{"compound": "Cu3Ge", "space_group": "Fm-3m", "method": "r2SCAN", "remark": "elastically unstable", "second-order elastic constant C11 [GPa]": 136, "second-order elastic constant C12 [GPa]": 142, "second-order elastic constant C44 [GPa]": 81.6}